tetragonal Zr8V (I4/mmm)
functional: PBEsol
volume of the conventional unit cell (Z = 2): 376.9 Å³
volume per atom: 20.94 Å³